DFT results

ZnZr (Pm-3m) by PBEsol (remark: doubtful) → average Fermi velocity 2.852 10⁵ m/s